Computed values

r²SCAN+rVV10 gives C$_{14}$H$_{14}$Mn$_{2}$N$_{2}$O$_{16}$P$_{2}$ (space group P-1, no. 2) a magnetic moment of 0.00 μB per formula unit.
r²SCAN gives the V-Cr-Ni compound V$_{6}$Cr$_{5}$Ni (space group Immm, no. 71) a total magnetic moment of 0.90 μB per formula unit.
r²SCAN+rVV10 predicts that lithium calcium telluride (LiCa$_{3}$Te$_{4}$) (space group Pm-3m, no. 221) has a net moment of 0.79 μB/formula unit.
WC gives Fe3Rh (space group Fm-3m) a total magnetic moment of 8.88 μB/formula unit.
r²SCAN+U gives VO$_{2}$H (space group Pc, no. 7) a magnetic moment per formula unit of 0.00 μB.
r²SCAN+rVV10 predicts that barium bismuth oxide (BaBi$_{2}$O$_{4}$) (space group I4/mmm, no. 139) has a M$_{tot}$ of 0.00 μB per formula unit.
r²SCAN gives HgBiAs (space group P3m1) a total magnetic moment per formula unit of 0.00 μB.
GGA-PBEsol gives the Fe-Co compound FeCo$_{4}$ (space group I4/mmm, no. 139) a total magnetic moment per formula unit of 8.82 μB.
r²SCAN+U predicts that potassium lanthanum iron oxide (KLaFe$_{4}$O$_{8}$) (space group P-31m, no. 162) has a magnetic moment per formula unit of 0.00 μB.
r²SCAN+D3(BJ)-ATM gives BaSr2RhO5 (space group Immm) (remark: other calculations of this phase find no net moment) a net magnetic moment of 0.99 μB/formula unit.
GGA-PBEsol gives hafnium cobalt nickel silicide (HfCoNiSi$_{2}$) (space group I-4m2, no. 119) a net moment per formula unit of 0.44 μB.
r²SCAN+D4 gives tantalum niobium iodide (TaNbI$_{8}$) (space group Cc, no. 9) a magnetic moment per formula unit of 0.00 μB.
r²SCAN gives lutetium manganese gallium oxide (Lu$_{2}$Mn$_{2}$Ga$_{2}$O$_{9}$) (space group Pbam, no. 55) a magnetic moment per formula unit of 0.00 μB.
WC gives the Co-Pd-Pt compound Co$_{2}$PdPt (space group P2$_{1}$/m, no. 11) (remark: another spin order may be lower) a total magnetic moment per formula unit of 4.29 μB.
HSE06+D3 predicts that CaSb$_{2}$F$_{12}$ (space group P-1, no. 2) has a magnetic moment of 0.00 μB per formula unit.
rev-vdW-DF2 gives MnTiO2Br2 (space group Pmm2) a magnetic moment of 0.00 μB/formula unit.